Computed values

MACE-MPA-0 (machine-learned potential) gives GaAlNSb (space group Pmn21) (remark: doubtful: it relaxed to a cell whose proportions differ from the given one's by over 8%) a lowest optical phonon at the zone centre (negative if imaginary) of 34.82 cm⁻¹.
PET-OMAD-S+D3(BJ) (machine-learned potential) predicts that monoclinic Ca2CdIBr5 (space group Cm) (under uniaxial strain of +1.2% in the [010] direction) has a lowest optical phonon at the zone centre (negative if imaginary) of 30.30 cm⁻¹.
DFT-PBEsol predicts that Zr3Nb2TiN6 (space group P3m1) has a lowest optical phonon at the zone centre (negative if imaginary) of 73.24 cm⁻¹.
DFT-r2SCAN gives GeSi3C3Sn (space group Pm) a lowest optical phonon at the zone centre (negative if imaginary) of 89.36 cm⁻¹.
DFT-PBEsol predicts that Mn3Al (space group Fm-3m) (remark: not the ground state) has a lowest optical phonon at the zone centre (negative if imaginary) of 190.6 cm⁻¹.
SevenNet-l3i5 (machine-learned potential) predicts that La2BiO2 (space group I4/mmm) (-0.8% biaxial strain in the (001) plane) has a lowest optical phonon at the zone centre (negative if imaginary) of 54.24 cm⁻¹.
SOGGA11 gives tetragonal niobium arsenide (NbAs) (space group I41md) (under biaxial strain of +2.4% in the (100) plane, other dimensions fixed) a lowest optical phonon at the zone centre (negative if imaginary) of 130.8 cm⁻¹.
DFT-r2SCAN gives monoclinic Li2CdGeSe2Te2 (space group C2) a lowest optical phonon at the zone centre (negative if imaginary) of 48.68 cm⁻¹, a mean electronic relative permittivity of 6.518 and a long-wavelength refractive index (mean over directions) of 2.553.
When B (beta-rhombohedral, R-3m) is measured, the electronic permittivity is 8.4 (polycrystal, short-wavelength side of the 21 um absorption band). When B (β-B, R-3m) is measured, the refractive index is 3.2 (at 1000 nm). DFT-r2SCAN gives alpha-boron a lowest optical phonon at the zone centre (negative if imaginary) of 487.1 cm⁻¹, a mean electronic relative permittivity of 9.019, a long-wavelength refractive index (mean over directions) of 3.003 and a birefringence (extraordinary less ordinary index) of -0.428.
DFT-r2SCAN predicts that Ag2HgGeS2Te2 (space group C2) has a lowest optical phonon at the zone centre (negative if imaginary) of 22.77 cm⁻¹.
DFT-r2SCAN gives FeMoSe4 (space group P2/c) a lowest optical phonon at the zone centre (negative if imaginary) of 100.6 cm⁻¹.
r²SCAN+D3(BJ) gives rhombohedral Nb3WS8 (space group R3m) a lowest optical phonon at the zone centre (negative if imaginary) of 92.90 cm⁻¹.
BEEF-vdW predicts that tetragonal Li2CaTiO4 (space group I-42m) has a lowest optical phonon at the zone centre (negative if imaginary) of 172.0 cm⁻¹.
DFT-HSE06 predicts that tetragonal IrPt4 (space group I4/m) has a lowest optical phonon at the zone centre (negative if imaginary) of 82.43 cm⁻¹.
Tersoff (force field) predicts that SiGe (space group P-6m2) (+1.2% shear strain between [0001] and [11-20]) has a lowest optical phonon at the zone centre (negative if imaginary) of 84.52 cm⁻¹.
r²SCAN+D3(BJ) gives alpha-oxygen (O) (pressure: 4.5 GPa) a lowest optical phonon at the zone centre (negative if imaginary) of 43.82 cm⁻¹.
DFT-PBEsol gives tetragonal Sr2CuCoSi2 (space group P-4m2) a lowest optical phonon at the zone centre (negative if imaginary) of 88.41 cm⁻¹.
DFT-HSE06 predicts that orthorhombic indium vanadate (shear strain of +2.25% between the [010] and [001] directions) has a lowest optical phonon at the zone centre (negative if imaginary) of 109.3 cm⁻¹.
DFT-PBEsol predicts that rhombohedral ScY2Ga2N5 (space group R3m) (lattice fixed to that of ScIn2Ga2N5) has a lowest optical phonon at the zone centre (negative if imaginary) of -39.97 cm⁻¹.
MACE-MPA-0 (machine-learned potential) gives rhombohedral ordered Cs0.5Rb0.5H (space group R3m) a lowest optical phonon at the zone centre (negative if imaginary) of 42.29 cm⁻¹.
DFT (LDA) predicts that tetragonal CsK2AsO4 (space group I-42m) has a lowest optical phonon at the zone centre (negative if imaginary) of 50.38 cm⁻¹.
DFT-r2SCAN gives K2RbSc3Te6 (space group Cm) a lowest optical phonon at the zone centre (negative if imaginary) of 66.23 cm⁻¹, a mean electronic relative permittivity of 6.953 and a long-wavelength refractive index (mean over directions) of 2.637.
DFT-PBEsol predicts that trigonal ordered Cd0.5Zn0.5S0.625Se0.375 (space group P3m1) has a lowest optical phonon at the zone centre (negative if imaginary) of 20.01 cm⁻¹.
SG4 gives trigonal Cd4HgZnTe6 (space group P3m1) a lowest optical phonon at the zone centre (negative if imaginary) of 16.04 cm⁻¹.